Simulation summary

MACE-MPA-0+D3(BJ) (machine-learned potential) predicts that CsTlNiSe2 [Imm2] has a cell volume of 283.4 Å³ and a number of formula units Z of 2.
DFT (LDA) predicts that h-MgO has a cell volume (4 atoms) of 43.81 Å³.
PET-OMat-S (machine-learned potential) gives FeNi3B2 [Fmm2] a cell volume of 211.4 Å³ and a number of formula units Z of 4.
DFT-r2SCAN gives Ca2Pd4P3 [I-4m2] a cell volume of 322.4 Å³, a number of atoms in the cell of 18 and a volume per atom of 17.91 Å³.
DFT (LDA) gives NaGaGeS4 [I-4] a cell volume of 317.6 Å³, a number of atoms in the cell of 14 and a volume per atom of 22.68 Å³.
DFT-r2SCAN predicts that Lu2NO [Fd-3m] has a cell volume of 835.6 Å³ and a number of atoms in the cell of 64.
PBE+U predicts that CaFe3Mn4O12 [R-3] has a cell volume (hexagonal axes, 60 atoms) of 631.2 Å³ and a volume per atom of 10.52 Å³.
PET-OMat-S (machine-learned potential) predicts that MoRuN2 [P63/mmc] has a cell volume (8 atoms) of 80.37 Å³.